Calculated properties

Compound; Symmetry; System; Theory; Remark; Result
HfTaNbC3; P-3m1; -; MS-B86bl; -; electronic density of states near the Fermi level (within about 0.4 eV) 0.295 states/eV per atom
NaAgFeCl5; C2/c, No. 15; -; r²SCAN+U+rVV10; -; "mean Na Bader volume 9.4 Å³; mean Ag Bader volume 23.2 Å³; mean Fe Bader volume 11.3 Å³; mean Cl Bader volume 32.4 Å³"
PbB4O7; Pmn2_1, No. 31; V(B), 4b site (0.25, 0.82, 0.97), under growth conditions most favorable to the defect; r²SCAN with HSE06 band edges; further charges may be stable; formation energy at the VBM for charge state -3 8.97 eV
Ga3Bi; P63/mmc; -; r²SCAN; -; bismuth 6p band centre (filled states only, Fermi level at zero) -2.79 eV
TlAmMo2O8; P4/nnc, No. 126; -; r²SCAN; -; "formation energy relative to the convex hull 0.0 meV/atom; cohesive energy 5.51 eV per atom; D_calc 6.73 g cm⁻³; E_form (SOC) -2.305 eV per atom"
MgSO3; P2_1/c, No. 14; -; r²SCAN; -; electron effective mass m* 1.70 m_0
(NixMg1−x)2GeO4 (x = 0.25); Fd-3m, No. 227; random mixed crystal; r²SCAN+U; -; "alloy mixing energy E_mix -5.3 meV/atom; enthalpic interaction parameter -0.100 eV per shared site; net spin moment ms 0.00 μ_B/atom; D_calc 4.80 g cm⁻³; (V − V_Vegard)/V_Vegard -0.1 %"
ordered Bi2Te1.5Se1.5; R3m, No. 160; n-type carriers; r²SCAN + spin-orbit coupling; The undoped crystal's own electrons and holes change the coefficient by 10 μV/K or more up to 10¹⁹ per cm³ at 300 K, up to 10¹⁹ at 600 K and up to 10²⁰ at 900 K, and the second set's often at heavier doping and lower temperature too. Those values, of which some even have their sign reversed, hang on the gap, and on giving electrons and holes the same relaxation time. r2SCAN usually makes a gap too narrow. HSE06 gives these bands a gap of 0.17 eV; S (900 K, doping 1e+20 cm⁻³) -122 μV/K
HfNiIrGa; F-43m, No. 216; -; r²SCAN; -; E_form -0.69 eV per atom
TaCoRhZn; F-43m, No. 216; -; r²SCAN; -; "Co spin moment magnitude (with SOC) 1.46 μB; Rh spin moment magnitude (with SOC) 0.15 μB"
BaMnFeF7; C2/c, No. 15; -; r²SCAN+U; -; Fe magnetic moment -4.05 μB
Sr3Fe2SnO9; P-3, No. 147; neutral V(Sr) (site 2 of 2), calculated in a cell of 45 atoms; HISS; -; "net spin magnetisation per cell 22 μB; highest spin magnetic moment among all atomic sites 3.936 μB"
beta-HfMo2O8; C2/c; -; r²SCAN; -; "average Bader charge of Hf 2.79 e; average Bader charge of Mo 2.79 e; average Bader charge of O -1.05 e"
ZnNi2O4; P1, No. 1; -; r²SCAN+U; -; "m*_DOS (electrons) 1.4 m_0; 300 K effective density of conduction-band states NC 4.1e+19 per cm³; energy distance to the next-lowest conduction band with the same spin orientation 0.06 eV; separation between Ec↑ and Ec↓ 0.53 eV; hole effective mass mp* 3.5 m_0; valence-band density-of-states effective mass 2.3 m_0"
MgIn3Sn4; P4/mmm, No. 123; -; r²SCAN; -; "color coordinate L* 94; CIELAB red-green coordinate a* 0.00; b* coordinate in CIELAB colour space 0.00; chroma (C*ab) 0.00"
Zn5In2O8; I-4m2; -; GAM; -; hole effective mass mh* harmonically averaged over directions 0.672 m_0
LaPdPtGe2; I-4m2, No. 119; lattice parameters set to CaPdPtGe2 values; HSE12; -; calculated band gap 0.00 eV
Sc4W2In3C3; C2/c, No. 15; -; r²SCAN; -; product of resistivity and electron mean free path along the least favourable axis 109 ×10⁻¹⁶ Ω m²
ZrB; Pnma, No. 62; -; r²SCAN; -; compression modulus 177 GPa
Co4PtNi; P6/mmm, No. 191; -; EAM (force field); -; "elastic constant C44 30.25 GPa; Poisson's ratio νH in the Hill approximation 0.365; longitudinal wave velocity of the polycrystalline aggregate 4.954 km/s; isotropic aggregate VS 2.287 km/s; ΘD (elastic) 340.1 K"
InS; R3m, No. 160; for T = 600 K; r²SCAN+rVV10; -; "phonon frequency below which 50% of the heat is carried for a grain size of 100 nm 58 cm-1; phonon frequency below which 90% of the heat is carried for a grain size of 100 nm 96 cm-1"
CrRh2Se4; C2/m, No. 12; magnetic ordering: UUD; TM; doubtful; total energy with respect to the solution started from parallel spins -48.66 meV per Cr atom
V6RuPd; Pm-3, No. 200; neutral Vac(Pd), 32-atom cell, μi = μi(pure element); LDA; doubtful: it includes the strain energy of another functional's geometry; energy of formation 4.37 eV
CdHg2Zn2S5; C222_1, No. 20; -; r²SCAN; -; cell volume per atom 23.2 A^3/atom
CaCd5As4; P-3m1, No. 164; -; LDA; -; calculated band gap 0.00 eV
NaSr2YF8; I-4m2, No. 119; -; r²SCAN; -; electron effective mass m* 0.56 m_0
EuVSiO5; P-1, No. 2; -; HSE06; -; calculated band gap 0.19 eV
Zn2Cd2SSe2Te; P1; -; r²SCAN; -; cell volume per atom 26.1 A^3/atom
Tl4SeClF; P2_1/m, No. 11; -; r²SCAN+rVV10; -; "closest Tl–F contact distance 2.45 Å; closest Tl–Se contact distance 2.97 Å; closest Tl–Cl contact distance 3.13 Å"
CaIr2O6; Pnma; (110) surface, ending in O over O, O and O; r²SCAN; -; E_vac − EF 5.81 eV
beta-TiCu3; -; -; r²SCAN; -; "mean Ti Bader volume 9.8 Å³; mean Cu Bader volume 13.5 Å³"
Co3(BO3)2; Pnnm, No. 58; for T = 300 K; r²SCAN+U; -; "median mean free path of heat carriers 28 nm; median group velocity vg of the heat carriers 3.5 km/s; κ-weighted median phonon relaxation time 7.1 ps"